Lu4MnS7 (Cm) by r2SCAN shifted to the HSE06 gap => long-wavelength refractive index 2.54, optical permittivity ε_opt 6.47, real refractive index (589 nm) 2.71, optical anisotropy Δn in the long-wavelength limit 0.090, birefringence at 589 nm 0.103, photon energy at which the direct absorption coefficient reaches 1 μm⁻¹ 2.65 eV